We ran r2SCAN on AgMoO2(AsO4) (space group P212121) and found that its electron effective mass is 2.10 m₀. We ran r2SCAN+rVV10 on C4H5N3S (space group P21/c) and found that its electron effective mass is 12.00 m₀. We ran r2SCAN on Cs2HfBr5I (space group I4mm) (remark: doubtful) and found that its electron effective mass is 1.51 m₀. We ran rev-vdW-DF2 on BaAg2C2O6 (space group P-3) and found that its electron effective mass is 0.68 m₀.